Crystal & Space group & Case & Functional & Remark & Result \\
\hline
YNiGa2(021) & Cmcm, #63 & Y termination above Ga & r²SCAN & - & electron work function 3.58 eV \\
LaMgCuSi2 & I-4m2, #119 & - & r²SCAN & - & G 55.6 GPa; Young's modulus (Y) 137 GPa; Poisson's coefficient ν 0.23; ρ 4.92 g cm⁻³; hydrostatic bulk modulus 85.5 GPa; universal anisotropy factor A_U 0.11 \\
KTlBr4 & Pnna, #52 & - & r2SCAN+rVV10 & without LO-TO splitting & highest-frequency Γ mode without LO–TO splitting 206 1/cm \\
Y2HfO5 & Cmcm & - & r2SCAN+U, at the ground state's structure & - & estimated energy separation from the Ce³⁺ 5d state to the conduction band minimum 0.05 eV \\
ZnInF3(021) & Cmcm, #63 & F termination above Zn, from the bulk band edges & r2SCAN+rVV10 & - & surface electron affinity χ 5.19 eV \\
Ac2Y4O8IBr & I4/mmm & - & PBEsol & - & V/N 18.9 A^3/atom \\
La2AgZn3 & Fmmm, #69 & - & r²SCAN & - & formation energy from the elements -0.36 eV per atom \\
ordered Zr0.5Ti0.5Fe & Fm-3m, #225 & - & r²SCAN & - & partial DOS of Zr 4d states at E_F per eV and Zr atom 0.50; partial DOS of Ti 3d states at E_F per eV and Ti atom 0.42; partial DOS of Fe 3d states at E_F per eV and Fe atom 0.74 \\